hybrid DFT (HSE06) gives amorphous Si77La23 oxynitride with 23% N (remark: a learned potential made the glass) a calculated energy gap including band tails of 4.339 eV.
hybrid DFT (HSE06) gives Al–Si–O glass (18.2 at.% Al, 18.2 at.% Si and 63.6 at.% O) (remark: a learned potential made the glass) a calculated energy gap including band tails of 5.655 eV.